r²SCAN gives MgNi3Al9 (C2/m) a Bader partial charge averaged over Mg sites of 1.63 e, a Bader partial charge averaged over Ni sites of -2.54 e and a Bader partial charge averaged over Al sites of 0.67 e.

PBEsol gives CuO8Zn7 (P4/mmm, #123) a density of states within about 0.4 eV of the Fermi energy of 0.133 states/eV per atom, a DOS spin polarization near EF of -11.56 %, a GH of 63.46 GPa, a Young's modulus E in the Hill approximation of 171.2 GPa, a single-crystal elastic constant C11 of 249.3 GPa and a single-crystal elastic constant C12 of 157.4 GPa.

r2SCAN+rVV10 predicts that germanium-antimony-selenium glass (20 at.% Ge, 14 at.% Sb and 66 at.% Se) (remark: a learned potential made the glass) has a density d of 4.49 g/cc.

HSE06 gives CrNb5 (Cmmm, #65) (pressurized to 20 GPa) a lowest optical-branch frequency at the BZ center (negative for an imaginary mode) of 131.5 1/cm.

r²SCAN gives GeLaMg2Pt (I4mm, #107) a real dielectric function ε1(633 nm) of -6.5 and an ε″(633 nm) of 26.

r2SCAN with HSE06 band edges gives a F interstitial (F(i)) in F6PdRb2 (Fm-3m, #225) a 0–0 transition energy for hole capture starting from charge state -1 of 2.89 eV, a reorganisation energy λ for hole capture by a centre of charge -1 of 0.64 eV, a photoluminescence peak energy for radiative recombination of a valence-band hole with the defect in charge state -1 of 2.25 eV and a PL FWHM (300 K, hole capture, initial charge -1) of 0.45 eV.

r²SCAN predicts that a self-trapped hole polaron in Mo2O9Zn3 (P21/m, #11) has a polaron binding energy of 0.36 eV, a level energy relative to the VBM (E − E_VBM) of 0.92 eV and a strain energy of the distorted lattice of 0.56 eV.

r²SCAN gives Sr13Pt2 (P-1) a dNN(Sr–Pt) of 2.98 Å and a smallest strontium–strontium separation d_min of 4.19 Å.

PBEsol gives Co4FeGa5 (P4/mmm, #123) a density of states within about 0.2 eV of the Fermi energy of 0.591 states/eV per atom, a maximum atom-resolved spin moment of 0.005 μB and a DOS spin polarization near EF of -19.03 %.

PBEsol predicts that Co2RuSc3Sn3 (P-62m, #189) has a bulk modulus of 127 GPa.

r²SCAN predicts that Ba3Ga4Mg2 (C2/m, #12) has an avg. Bader vol. (Ba) of 31.7 Å^3, an avg. Bader vol. (Mg) of 13.7 Å^3 and an avg. Bader vol. (Ga) of 37.2 Å^3.

the study of a defect (r2SCAN, against HSE06's band edges) predicts that interstitial O (O(i)) in Cu10Hg3S20Sn5Zn2 (C2, #5) has a defect formation enthalpy at mid-gap EF under the growth conditions most favourable to the defect of 2.34 eV and a formation energy of the interstitial with the Fermi level at midgap, referenced to the pure element of -0.21 eV.

r2SCAN+rVV10 predicts that Br3HLa2 (C2/m, #12) has a Bader partial charge averaged over La sites of 1.51 e, a Bader partial charge averaged over H sites of -0.84 e and a Bader partial charge averaged over Br sites of -0.73 e.

r²SCAN gives HfTiZn (P4/nmm) a Bader partial charge averaged over Zn sites of -1.17 e.

r²SCAN predicts that N6Na3NbPa2 (C2/m, #12) has a ΔHf of -1.26 eV atom⁻¹.

r²SCAN predicts that Zr4SiC2 (Cmcm) has a main component Vzz of the EFG tensor at Si of 0.69 ×10²¹ V/m², a quadrupole asymmetry parameter for silicon of 0.82, a main component Vzz of the EFG tensor at C of -0.58 ×10²¹ V/m² and a quadrupole asymmetry parameter for carbon of 0.26.